DFT results

1. h-BN (P63/mmc), Si on N's site: r2SCAN+rVV10 with HSE06 band edges acceptor ionization energy (0/−1) 3.02 eV, E_c − ε(0/−1) 2.50 eV
2. Ca2Hf7O16 (R-3, No. 148), Nb-for-Hf substitution, 3a site at (0, 0, 0): r2SCAN with HSE06 band edges (remark: further charges may be stable) unpaired-electron count n_unp at a net charge of +1 0.00, unpaired-electron count n_unp at a net charge of 0 1, unpaired-electron count n_unp at a net charge of -3 0.00